First-principles data

rhombohedral MgMn3NiO8 in R-3m, at 600 K by r2SCAN+U -> κL along a in a single 100 nm grain 7.6 W m⁻¹ K⁻¹, κL ∥ b (within one 100 nm grain) 7.6 W m⁻¹ K⁻¹, intragrain lattice thermal conductivity along c for a grain size of 100 nm 3.1 W m⁻¹ K⁻¹
triclinic C17H15NO2S in P-1 by r2SCAN+rVV10 -> E above hull 208 meV per atom, E_coh per atom 5.08 eV per atom, density 1.42 g/cc
Ca2Ir2GaAl in Ibam by r2SCAN -> spectral position of the reflectivity minimum 500 nm, R_min at the reflectivity dip 54 %
La4GeSeS2 in P2/m by r2SCAN+rVV10 -> elastic stiffness C11 127 GPa, elastic stiffness C12 40.3 GPa, elastic stiffness C13 56.3 GPa, elastic stiffness C22 131 GPa, elastic stiffness C23 57.8 GPa, elastic stiffness C33 110 GPa
monoclinic As2BaLaS6 in P21/c by r2SCAN+rVV10 -> E above hull 0.0 meV per atom, E_coh per atom 4.40 eV per atom, density 4.17 g/cc
monoclinic Cu3O18Sc2Se6 in P21/c by r2SCAN+U -> magnetic moment 0.00 Bohr magnetons per atom
cubic Ce6Ga2NO in Fm-3m by PBEsol -> atomic volume 21.4 Å3/atom
rhombohedral Ga2MgSe4 in R-3m by r2SCAN+rVV10 (remark: without LO-TO splitting) -> ω_max(Γ) 329 cm-1